Simulation summary

Bi4Ge3O12 (space group I-43d)
functional: r2SCAN+D4
heat of formation: -1.6 eV/atom

ordered Sn₀.₅Si₀.₅O₂ (space group I4₁/a, tetragonal)
functional: DFT-PBEsol
heat of formation: -2.2 eV/atom

Na₂BiTi₂TaO₃F₁₂ (space group Cc, monoclinic)
functional: HSEsol
heat of formation: -3.2 eV/atom

Zn₃Mo₂O₉ (space group P2₁/m, monoclinic)
functional: r2SCAN+U
heat of formation: -1.9 eV/atom